Within HSE06 hybrid DFT, CsInF₄ [P4/mmm, No. 123] is found to have a volume of the unit cell (6 atoms) of 121.1 Å³ and a volume per atom of 20.19 Å³.
Within PET-OMat-S (machine-learned potential), AgCuCdSiTe4 [I-4] is found to have a volume of the unit cell (Z = 2) of 487.2 Å³ and a volume per atom of 30.45 Å³.